DFT results

Compound  Symmetry  Functional  Remark  Magnetic moment [μB/formula unit]
TiW3Si2  #178  r²SCAN  -  0.00
Li3NiIr5Zn  #8  r²SCAN  the magnetic order is undecided  0.06
NiPdF6  Fm-3m  r2SCAN+U  -  0.00
GaZrAsO6  #149  HSE06  -  0.00
Fe2CoNi4  #44  HSE12s  another spin order may be lower  11.73
Fe4Co  #69  LDA  -  11.87
CsBiUO6  #74  HSE06  -  0.00
LiGeBO4  #82  HSE06  -  0.00
ReCuAl2  #225  r²SCAN  -  0.00
W3Ge  Cmcm  r²SCAN  -  0.00
Fe2Co2Ni  R3m  r²SCAN  another spin order may be lower  9.84
Fe6In2N  #225  PBEsol+SOC  another spin order may be lower  10.00